DFT results

- AlCdInO4 (R3m, rhombohedral): GGA-PBEsol lowest Γ-point phonon frequency excluding acoustic modes (imaginary reported as negative) 68.09 cm-1
- BeAl6O10 (P21/c): r²SCAN+D3 ΔEf -3.31 eV per atom [measured: BeAl6O10 (phase not stated): formation enthalpy -1344.9 kcal/mol, or -3.4306 eV/atom (298 K)]
- CuPt2Se4 (P2/m, monoclinic): r²SCAN+rVV10 phonon mean free path at 50% cumulative lattice thermal conductivity at 300 K (BTE, r2SCAN) 143.4 nm, four-phonon (4ph) share of scattering among the phonons responsible for heat transport at 300 K from the Peierls–Boltzmann equation in r2SCAN 7.1 %
- Sc4CoRh3 (P4/mmm, tetragonal): r²SCAN absorption cross section per unit volume of a small sphere in water from 400 to 700 nm 19 μm²/μm³, absorption cross section per unit volume of a small sphere in water from 700 to 1350 nm 6.1 μm²/μm³
- CrRh4CuGa2 (P4/mmm, tetragonal): r²SCAN with spin–orbit coupling orbital moment of Rh for a-axis magnetisation 0.004 Bohr magnetons, m_orb(Rh) for M ∥ c 0.003 Bohr magnetons
- ScOF (P41212, tetragonal): r²SCAN electron effective mass in the ab plane 2.7 m_e, electron mass parallel to the c-axis 1.2 m_e
- HoCoNi2B2 (Cmmm), (131) surface, no spin: LDA E_surf 2.40 J m-2
- Ti6MnSe2 (P-62m): r²SCAN bulk elastic modulus 129 GPa
- L10-ordered FeAu: r²SCAN ΔEf 0.11 eV per atom
- defect chalcopyrite CdAl2Te4 (I-4, tetragonal): r²SCAN+rVV10 with HSE06 band edges p-type doping limit above the VBM 0.47 eV, n-type doping limit (E_CBM − EF) 0.56 eV
- NiMn2O4 (Imma, orthorhombic), neutral vacancy on the nickel sublattice (V_Ni), 28 atoms per supercell: BLYP (remark: doubtful) total spin magnetic moment of the cell 0.267 Bohr magnetons, maximum local spin moment 4.023 Bohr magnetons
- ScMoB2 (Pmc21, orthorhombic): r²SCAN ΔEf -0.61 eV per atom
- Si(010) slab (P21/m, monoclinic), hydrogen-terminated film, 7.7 Å thick: N12-SX conduction band minimum below the vacuum level 2.69 eV
- ZrNiRu2B (P4/mmm, tetragonal): r²SCAN optical reflectivity R at 450 nm 52 %, optical reflectivity R at 550 nm 55 %, optical reflectivity R at 633 nm 51 %, optical reflectivity R at 650 nm 50 %
- Cs2ThI6 (P-3m1, trigonal): r²SCAN average volume per atom 49.5 A^3/atom
- In3Al2Sb3As2 (R3m): GGA-PBEsol lowest Γ-point phonon frequency excluding acoustic modes (imaginary reported as negative) 26.39 cm-1
- BiInSeS2 (P21/m, monoclinic): HSE06 with spin–orbit coupling ratio of electrical conductivity to relaxation time at 900 K without doping 0.0032 ×10¹⁸ per Ω m s
- non-crystalline Hf0.52Ta0.48O2.24: r²SCAN+rVV10 (remark: a learned potential made the glass) dielectric constant (electronic part) 4.45, static dielectric constant 19.9
- CuGeON (Pmc21): r²SCAN one-dimensional r.m.s. amplitude of vibration of copper atoms at 298 K 0.095 Å, one-dimensional r.m.s. amplitude of vibration of germanium atoms at 298 K 0.069 Å, one-dimensional r.m.s. amplitude of vibration of oxygen atoms at 298 K 0.096 Å, one-dimensional r.m.s. amplitude of vibration of nitrogen atoms at 298 K 0.075 Å
- Sc3Pd2Cu (P4/mmm), (110) surface, 4.6 Å film: HSE calculated electronic band gap 0.00 eV
- SrRu2Ge2 (Fddd): r²SCAN Ru quadrupolar coupling magnitude 80.1 MHz, highest ν_NQR(Ru) 23.9 MHz, EFG Vzz (Ge) 15.9 ×10²¹ V/m², (Vxx − Vyy)/Vzz at the Ge site 0.67, Ge quadrupolar coupling magnitude 75.1 MHz, highest ν_NQR(Ge) 12.1 MHz
- LuW in contact with a-SiO2: r²SCAN (remark: a learned potential made the glass) Φm,eff 3.336 eV, work function Φ of the detached electrode 2.931 eV, unrelaxed work of separation 2.953 J m-2
- Ag2TeCl6 (R-3, rhombohedral): r²SCAN+rVV10 shifted to the HSE06 gap long-wavelength refractive index 2.20, ε∞ 4.85, n(589 nm) 2.33, birefringence Δn at long wavelengths 0.095, birefringence Δn at 589 nm 0.117, Abbe's number 11
- PtSnTe (Pca21, orthorhombic): r²SCAN E_hull 0.0 meV atom⁻¹, cohesive energy per atom 4.30 eV per atom, ρ 10.45 g/cm³, E_form (SOC) -0.542 eV per atom